DFT results

| Crystal | Space group | Case | Method | Result |
|---|---|---|---|---|
| ScGeNbO6 | P42nm | Fe substituting for Ge, 25% Fe | mTASK | total spin moment per cell 4 μB; max. atomic spin moment ms 3.648 μB |
| Ga₂AlBP₄ | Amm2 | -4.5% uniaxial strain along [010], other dimensions held | DD-RSH-CAM | computed minimum vertical band gap 1.458 eV |